Computed values

At the PBEsol+DMFT level, C11b Cr$_{2}$Al [I4/mmm] shows a linear specific heat coefficient γ of 9.885 mJ/(mol K²).